Computed values

## Rb2SrCd2S4 in C2/m
SG4 results
cell volume V (Z = 2): 505.1 Å³
volume per atom: 28.06 Å³

## Rb2MnBr4 in I4/mmm
MACE-MPA-0 (machine-learned potential) results
remark: not the ground state
cell volume V (Z = 2): 507.9 Å³
volume per atom: 36.28 Å³

## NiCu in P63/mmc
r2SCAN meta-GGA results
cell volume V: 43.43 Å³
number of atoms in the cell: 4

## NaBaPtH5 in Pmmm
HSE06 hybrid DFT results
cell volume V: 117.6 Å³
number of formula units Z: 1
volume per atom: 14.70 Å³

## Ge3C in R3m
DFT (PBEsol) results
cell volume V (hexagonal axes): 208.2 Å³
number of formula units Z: 3

## Sc2NbRu5Si2 in P4/mbm
r2SCAN meta-GGA results
cell volume V: 305.2 Å³
number of formula units Z: 2
volume per atom: 15.26 Å³

## GaAl2P3 in Cc
r2SCAN meta-GGA results
cell volume V: 490.3 Å³
number of atoms in the cell: 24
volume per atom: 20.43 Å³

## KMnCl2F in P4/mmm
r²SCAN+U results
cell volume V (Z = 1): 108.4 Å³
volume per atom: 21.68 Å³

## Y5Rh4Pt in P4/mmm
r2SCAN meta-GGA results
cell volume V (Z = 1): 201.7 Å³

## Ga5AlP2As4 in Cm
r2SCAN meta-GGA results
cell volume V (Z = 2): 526.0 Å³

## LiNbO3 in P4/mbm
DFT-LDA results
cell volume V (Z = 2): 110.1 Å³

## Dy3Sc2Te7 in C2/m
r2SCAN meta-GGA results
cell volume V: 725.5 Å³
number of formula units Z: 2

## Heusler Ni2FeSi in Fm-3m
r2SCAN meta-GGA results
cell volume V (Z = 4): 176.6 Å³
volume per atom: 11.04 Å³

## Co3Pd in P-6m2
PET-OMat-S (machine-learned potential) results
cell volume V (4 atoms): 48.58 Å³
volume per atom: 12.15 Å³

## sanmartinite (ZnWO4)
PET-OMAD-S (machine-learned potential) results
cell volume V: 131.3 Å³
number of formula units Z: 2

## CrOF2 in P4/mmm
MS0 results
remark: not the ground state
cell volume V (Z = 1): 51.93 Å³